monoclinic LaAg₂BiS₄ (space group No. 10)
functional: HSE06
calculated band gap: 1.29 eV

ZrTe4 (space group P4/mcc)
functional: r²SCAN+rVV10
percent change of axes for 1 percent of volume (a): 0.28
percent change of axes for 1 percent of volume (c): 0.43

triclinic C₁₇H₁₃NO (space group No. 2)
functional: r²SCAN+rVV10
nearest neighbours (C–H): 1.08 Å
nearest neighbours (C–O): 1.22 Å
nearest neighbours (C–N): 1.32 Å
nearest neighbours (C–C): 1.37 Å

cubic HfO₂(110) (distorted by relaxation)/cubic RuAl(110) interface
functional: r²SCAN+rVV10
remark: this method missed its lab check
static permittivity of the film's bulk crystal along the normal: 31.9
electronic permittivity of the film's bulk crystal along the normal: 4.93

monoclinic InAl₃N₂As₂ (space group No. 8)
functional: r²SCAN
mean distance from the In site to its first shell of neighbours: 2.193 Å

tetragonal Y₃Zn₂Ga (space group No. 123)
functional: r²SCAN
mean Bader charge (Y): 1.48 e
mean Bader charge (Zn): -1.43 e
mean Bader charge (Ga): -1.56 e

orthorhombic YMoN₃ (space group No. 63), at 600 K
functional: r²SCAN
frequency below which heat is carried (50%): 87 cm-1
frequency below which heat is carried (90%): 337 cm-1

W2SeS3 (space group P-6m2)
functional: HSE06 + SOC
undoped carriers of each sign (600 K): 1.2e+15 per cm³
undoped carriers of each sign (900 K): 8.7e+16 per cm³

triclinic C₃₄H₃₅N₃O₂ (space group No. 1)
functional: r²SCAN+rVV10
energy of formation: -0.08 eV per atom

orthorhombic KSnO(PO₄) (space group No. 33), Al_Sn, site 4a at 0.25 0.75 0.8, in the growth that favours it most
functional: r²SCAN with HSE06 band edges
formation energy with Fermi level at valence band top (charge -1): 3.31 eV

Sr3IrZn3 (space group C2/m)
functional: r²SCAN
electrons per atom (filled shells, Ir 5d): 8.8
band centre from the Fermi level (filled shells, Ir 5d): -2.01 eV
electrons per atom (filled shells, Zn 3d): 10
band centre from the Fermi level (filled shells, Zn 3d): -7.27 eV

orthorhombic YSI (space group No. 59)
functional: HSE06
calculated band gap: 3.38 eV

orthorhombic Rb₄AgBr₃ (space group No. 65)
functional: r²SCAN+rVV10
electron density of states mass: 1.4 m_e
effective density of conduction states at 300 K: 4.3e+19 per cm³
distance to the next conduction band: 0.51 eV
hole mass: 2.2 m_e
hole density of states mass: 5.3 m_e
effective density of valence states at 300 K: 3e+20 per cm³

trigonal NiAuSb₂ (space group No. 164)
functional: r²SCAN
electrons per atom (filled shells, Sb 5p): 3.4
band centre from the Fermi level (filled shells, Sb 5p): -3.83 eV

W₀.₆₃Ti₀.₁₉Al₀.₁₈ metallic glass
functional: r²SCAN
remark: a learned potential made the glass; some cells are partly ordered
density: 13.3 g/cm³

cubic LaAgGaIn (space group No. 216)
functional: r²SCAN
energy of formation: -0.43 eV per atom